Calculated properties

When hexagonal Ra-Hg compound RaHg$_5$ [P6/mmm] is calculated with r2SCAN, the wavelength of the reflectance dip is 540 nm and the reflectance at the dip minimum is 45 %.
When vanadium substituting for titanium in pre-perovskite PbTiO$_3$ is calculated with r2SCAN with HSE06 band edges, the PL band width W(300 K) for hole capture by the 0 state is 0.62 eV.
When rhombohedral LiB$_2$AsO$_6$ [R$\bar{3}$] is calculated with r2SCAN, the energy above the ground-state hull is 46 meV per atom, the cohesive energy per atom is 5.48 eV per atom and the crystal density is 3.82 g/cm3.
When monoclinic potassium cobalt oxide (K$_2$CoO$_2$) [P2$_1$/c] is calculated with r2SCAN+U, the mean atomic volume is 19.1 Å³/atom.
We ran r2SCAN on TiNb2Sn [P42/mmc] and found that its shortest Nb–Nb bond length is 2.63 Å, its shortest Ti–Ti bond length is 2.67 Å and its shortest Nb–Sn bond length is 2.94 Å.
When a sulfur vacancy (V$_{S}$) in monoclinic ordered CuGaTe$_{0.5}$S$_{1.5}$ [C2] (Wyck. 4c, x/a = 0.25, y/b = 0.28, z/c = 0.75) is calculated with r2SCAN with HSE06 band edges (remark: further charges may be stable), the zero-phonon transition energy for hole capture by the q = -1 defect is 1.36 eV, the structural relaxation energy after a defect of charge -1 captures a hole is 0.51 eV, the emission peak energy for radiative hole capture in charge state -1 is 0.85 eV and the PL band width W(300 K) for hole capture by the -1 state is 0.38 eV.
When triclinic AgSO$_4$ [P$\bar{1}$] (T = 300 K) is calculated with r2SCAN, the 50% thermal conductivity accumulation frequency at 100 nm grain size is 61 cm-1.
When rhombohedral ZrGe$_2$N$_4$ [R$\bar{3}$] is calculated with r2SCAN, the crystal density is 5.14 g/cm3 and the cohesive energy per atom is 5.28 eV per atom.
When tetragonal Sr$_2$Pt$_4$GeAs$_3$ [P$\bar{4}$m2] is calculated with r2SCAN, the bare plasma frequency ω$_{pl}$ is 4.25 eV, the Fermi velocity v$_F$ (rms) is 5.01 ×10⁵ m/s, the ρ$_{0λ}$ product is 15.1 ×10⁻¹⁶ Ω m², the smallest principal plasma frequency is 2.89 eV, the max. plasma freq. is 4.79 eV and the resistivity × MFP along the best axis is 12.0 ×10⁻¹⁶ Ω m².
When TbB3O6 [C2/c] is calculated with r2SCAN, the electron Fröhlich coupling constant is 5.35, the polaron binding energy for electrons is 413 meV, the hole–LO-phonon Fröhlich coupling α$_h$ is 4.60, the E$_{bind}$ of the hole polaron is 349 meV and the ⟨ħω_LO⟩ is 71 meV.
We ran PBEsol+DMFT on monoclinic Sr$_2$Ni$_2$As$_2$N [C2/m] and found that its long-time d-shell moment in the paramagnet (maximum over sites) is 0.098 Bohr magnetons, its largest instantaneous d-electron local moment is 1.082 Bohr magnetons and its mass enhancement factor is 1.241.
When the (311) facet of cubic Hg$_{27}$TeS$_{26}$ [F$\bar{4}$3m] is calculated with r2SCAN, the surface energy γ is 0.40 J/m².
When ZrTaSi [Fmmm] is calculated with r2SCAN, the magnetic moment is 0.00 Bohr magnetons per atom.
We ran HSE06 on LiIrS2 [R-3m] and found that its theoretical bandgap energy is 2.14 eV.
We ran r2SCAN+U on monoclinic lithium chromium vanadium oxide (Li$_2$CrV$_3$O$_8$) [C2/c] and found that its depth of the other spin channel's band edge below the valence band maximum is 0.89 eV and its spin splitting between the conduction band edges is 0.67 eV.
We ran r2SCAN shifted to the HSE06 gap with spin–orbit coupling on trigonal ordered W$_{0.75}$Mo$_{0.25}$TeSe [P3m1] and found that its theoretical absorption threshold measured from the band-gap energy is 0.88 eV, its direct optical absorption onset E$_{onset}$ at 10 μm⁻¹ is 1.65 eV, its direct absorption coefficient at 589 nm is 19 per μm and its ideal solar cell efficiency for a 0.5 μm thick absorber with direct absorption only is 5.1 %.
We ran r2SCAN on the (110) facet of tetragonal sodium copper oxide (NaCuO) [I4/mmm] and found that its surface energy γ is 0.39 J/m².
We ran r2SCAN with HSE06 band edges on fluorine substituting for oxygen (F$_{O}$) in monoclinic lanthanum tantalum oxide (LaTa$_3$O$_9$) [C2/m] (4i site, fractional coordinates 0.32, 0, 0.0, growth regime where this defect forms most readily) and found that its formation energy with the Fermi level at midgap is -1.73 eV.
When cubic PbS(100) covered by orthorhombic IrSi(101) is calculated with r2SCAN+rVV10 with HSE06 band edges (remark: this method failed a lab check: a barrier's change between two metals on one substrate), the Schottky barrier to the valence band is 0.22 eV.
When hexagonal titanium telluride (TiTe) [P6$_3$/mmc] is calculated with r2SCAN with spin–orbit coupling, the orbital moment of Ti for c-axis magnetisation is -0.029 Bohr magnetons.
We ran HSE06 on beta-KSiH$_3$ and found that its theoretical minimum direct energy gap is 3.14 eV.
When cubic ordered RbMg$_{0.5}$Zn$_{0.5}$F$_3$ [Fm$\bar{3}$m] is calculated with r2SCAN, the electron effective mass m* is 0.52 m0.
We ran r2SCAN+rVV10 on orthorhombic BiSeI [Pnma] and found that its phonon cutoff frequency is 194 cm-1, its frequency of the uppermost LO branch as q → 0 is 194 cm-1, its phonon band centre is 96 cm-1, its Debye temp. (from avg. phonon frequency) is 184 K, its maximum phonon gap is 17 cm-1 and its ZPVE is 17.8 meV per atom.
When cubic ordered Hf$_{0.5}$Ti$_{0.5}$Zn$_2$ [F$\bar{4}$3m] is calculated with r2SCAN, the single-crystal elastic constant C11 is 217 GPa, the single-crystal elastic constant C12 is 71.7 GPa and the single-crystal elastic constant C44 is 81.2 GPa.